Calculated properties

defect chalcopyrite zinc aluminum telluride was studied in r2SCAN+rVV10, where its energy of formation equals -0.6 eV/atom.

trigonal ClH₂IO₂Sr₂ (P3m1, no. 156) was studied in r2SCAN, where its energy of formation equals -2.2 eV/atom.

tetragonal CuPt₂Zn₅ (I4/mmm, no. 139) was studied in r2SCAN, where its energy of formation equals -0.4 eV/atom.

tetragonal AlAuV₂ (I4/mmm, no. 139) was studied in RPA@r2SCAN, where its energy of formation equals -0.3 eV/atom.